Simulation summary

PET-OMAD-S (machine-learned potential) gives YPd4Cu2In (space group R-3m) an elastic constant C11 of 185.3 GPa, an elastic constant C12 of 122.2 GPa, an elastic constant C13 of 96.59 GPa, an elastic constant C33 of 199.5 GPa and an elastic constant C44 of 8.41 GPa.
GGA-PBEsol gives YRhPtZn (space group F-43m) (remark: doubtful: the cell is unstable against strain in DFT) an elastic constant C11 of 128.1 GPa, an elastic constant C12 of 155.7 GPa and an elastic constant C44 of 47.64 GPa.